Ba2Bi in P4/nmm was studied in r2SCAN+rVV10, where its calculated minimum direct band gap equals 0.51 eV and its calculated band gap with SOC equals 0.22 eV.
SrB2O6H4 in C2/c was studied in HSE06, where its calculated minimum direct band gap equals 7.40 eV and its calculated band gap with SOC equals 7.23 eV.
Within r2SCAN+U+rVV10, VTlSbCl6 in P312 is found to have a calculated minimum direct band gap of 2.37 eV and a calculated band gap with SOC of 2.07 eV.
Within HSE06, InK2AsCl6 in R3 is found to have a calculated minimum direct band gap of 1.63 eV, a calculated band gap with SOC of 1.46 eV and a calculated smallest direct gap including spin–orbit coupling (SOC) of 1.46 eV.